First-principles data

Compound	Symmetry	Method	Remark	Result
ThTe2	Immm	r2SCAN+rVV10	-	net magnetic moment per f.u. 0.00 μB
tetragonal KO2	-	PBE0	in its own antiferromagnetic order	net magnetic moment 0.00 μB/formula unit
LaAlN2	Pmmn	r2SCAN+rVV10	-	total magnetic moment 0.00 μB per formula unit
CsNiMnF6	Imma	r2SCAN+U	-	magnetic moment per formula unit 0.00 μB
Ir4KB4	P42/n	PBE	-	net moment per formula unit 0.00 μB
ZrNiCu2O4	P2/m	PBEsol	another spin order may be lower	magnetic moment 2.0 μB/formula unit
CuCoLa	P-6m2	PBE	-	net moment per formula unit 0.00 μB
CaAlC2	C2/m	r2SCAN+rVV10	-	net magnetic moment per f.u. 0.00 μB
AcThN2	R-3m	PBE	-	total magnetic moment 0.00 μB per formula unit
Fe3RuTa4	P4/mmm	PBEsol	-	magnetic moment 3.27 μB per formula unit
Ni3TeO6	R3	PBEsol	not the ground state	net magnetic moment 6.00 μB per formula unit
Ba6EuCl2F12	P-6	r2SCAN	-	magnetic moment per formula unit 7.00 μB
In4S5	P-3m1	PBEsol	-	magnetic moment per formula unit 0.00 μB
arsenolite (As4O6)	-	r2SCAN	-	net magnetic moment per f.u. 0.00 μB
CuNi	Pmmn	r2SCAN	-	total spin moment 0.5 μB per formula unit
KCoPO4·H2O	Pc	r2SCAN+U	-	net magnetic moment per f.u. 0.00 μB
HfCuTlSe3	Pnma	r2SCAN+rVV10	-	net moment per formula unit 0.00 μB
ZnMoCs2F6	Fm-3m	HSE06	another spin order may be lower	net magnetic moment 2.01 μB per formula unit
natalyite (VNaSi2O6)	-	BLYP	in its own antiferromagnetic order	net magnetic moment 0.00 μB per formula unit
TiGeSi	Cmcm	r2SCAN	-	magnetic moment 0.00 μB per formula unit
CuPbF6	P-31c	r2SCAN	another spin order may be lower	total magnetic moment 1.00 μB per formula unit
InTiCaSi2	Cmc21	r2SCAN	-	magnetic moment per formula unit 0.00 μB
Be3Ac4O9	R32	r2SCAN	-	magnetic moment per formula unit 0.00 μB
Cs3Na2Al3TiF18	R3m	r2SCAN	-	net magnetic moment 0.00 μB per formula unit
B2 NiMn	Pm-3m	PBE+rVV10L	not the ground state	magnetic moment 0.00 μB per formula unit
ZnNi9O4(OH)8F4	P2/m	r2SCAN+U	the magnetic order is undecided	net magnetic moment 6.00 μB/formula unit
TaTe4	P4/mcc	r2SCAN+rVV10	-	net magnetic moment 0.00 μB/formula unit
NiTmGe2	Cmcm	r2SCAN	4f moments left out	magnetic moment 0.00 μB/formula unit
Ag5Eu4Sr	P4/mmm	WC	another spin order may be lower	magnetic moment per formula unit 28.50 μB
Ga4Se3	Pnnm	r2SCAN+rVV10	-	net magnetic moment 0.00 μB per formula unit
MgBa2Ge2O7	P-421m	r2SCAN+U	-	total spin moment 0.00 μB per formula unit
Be2MgO3	Imm2	r2SCAN	-	total spin moment per formula unit 0.00 μB